## LiICl$_{2}$ (P6$_{3}$/mmc)
r2SCAN results
unit-cell volume (Z = 2): 216.4 Å³